Simulation summary

Crystal & Symmetry & Case & Method & Remark & Result \\
\hline
CeAuSn & P6$_3$mc & Sn-119 Mossbauer data & r2SCAN meta-GGA & - & tin isomer shift referenced to SnO$_2$ or CaSnO$_3$ 1.85 mm/s; tin quadrupole splitting Δ -0.47 mm/s; V$_{zz}$(Sn) 5.72 ×10²¹ V/m²; EFG asymmetry parameter η at the Sn site 0.00 \\
Sr$_{13}$Rh$_2$ & P$\bar{1}$ & (111) face, outermost layer Sr, subsurface Sr, Sr, Sr, Sr, Sr and Rh & r2SCAN meta-GGA & - & outward relaxation of surface Sr atoms relative to the slab center -0.13 Å \\
SrCaPdAl & R3m & - & r2SCAN+rVV10 & - & ε″ (interband, 0.5 eV) 66; ε″ (interband, 0.75 eV) 19; ε″ (interband, 1 eV) 12; ε″ (interband, 1.25 eV) 16; ε″ (interband, 1.5 eV) 9.8; ε″ (interband, 2 eV) 4.2 \\
NdGdO$_3$ & Pna2$_1$ & - & r2SCAN meta-GGA & without LO-TO splitting & highest phonon wavenumber at q = 0 (without LO–TO splitting) 570 1/cm \\
Ca$_3$SeS$_2$ & P$\bar{3}$m1 & 300 K & r2SCAN meta-GGA & - & median mean free path Λ of thermal energy carriers 25 nm; median velocity of the phonons responsible for heat conduction 2.7 km/s; median τ$_{ph}$ (heat carriers) 9.8 ps \\
TiTa4Nb4 & I4/mmm & - & r2SCAN meta-GGA & - & Ti 3d projected DOS at the Fermi level (states/eV per Ti atom) 1.42; Ta 5d projected DOS at the Fermi level (states/eV per Ta atom) 1.12; Nb 4d projected DOS at the Fermi level (states/eV per Nb atom) 1.05 \\
PtInF$_6$ & C2/m & - & r2SCAN+rVV10 shifted to the HSE06 gap & - & n$_∞$ 1.67; ion-clamped dielectric constant 2.80; refractive index at 589 nm 1.70; long-wavelength birefringence 0.111; birefringence at a wavelength of 589 nm 0.133; ν$_d$ 31 \\
Ti$_7$TaN$_8$ & Fm$\bar{3}$m & point defect V$_\text{Ti}$ (q = 0), Wyckoff position 24d at (0, 0.25, 0.25), in the Ti-rich limit & r2SCAN meta-GGA & - & E$_{form}$ 2.53 eV \\
VNO$_2$F$_6$ & Cmmm & at a pressure of 1 GPa & HSE06+D3 & - & atomic volume 12.3 Å^3/atom \\
La2Rh2Au3 & C2/m & - & r2SCAN meta-GGA & - & V$_{zz}$(La) 6.38 ×10²¹ V/m²; magnitude of the La quadrupole coupling constant 31.8 MHz; highest NQR transition frequency for La 6.80 MHz; V$_{zz}$(Rh) -14.4 ×10²¹ V/m²; EFG asymmetry parameter η at the Rh site 0.89 \\
CaSiP$_2$ & I$\bar{4}$2d & (001) face, outermost layer a half-occupied layer of P, subsurface CaSi & r2SCAN meta-GGA & - & outward relaxation of surface P atoms relative to the slab center -0.28 Å \\
Hf$_2$Ta$_2$S$_5$Se$_3$ & P3m1 & at a pressure of 1.5 GPa & rev-vdW-DF2 & - & atomic volume 20.7 Å^3/atom \\
Ni$_2$PdPtSn$_2$ & P4mm & - & r2SCAN meta-GGA & elastically unstable & density ρ 11.4 g/cc \\
β-cuprous aluminum tetrachloride & - & - & r2SCAN+rVV10 & - & electron mass parallel to the c-axis 0.40 m₀; electron mass parallel to the a-axis 0.42 m₀; electron effective mass along the b axis 0.44 m₀ \\
Ac$_2$NCl$_3$ & Ibam & - & r2SCAN+rVV10 & - & bulk modulus divided by modulus of rigidity 2.43; v$_l$ 3.24 km/s; transverse sound velocity 1.67 km/s; v$_m$ 1.87 km/s; Debye characteristic temperature 187 K; minimal lattice thermal conductivity (k$_{min}$) 0.41 W/mK \\
3R-tungsten diselenide & R3m & - & r2SCAN+rVV10 & - & conduction-band effective mass parallel to the ab plane 0.60 m₀; electron mass parallel to the c-axis 0.48 m₀ \\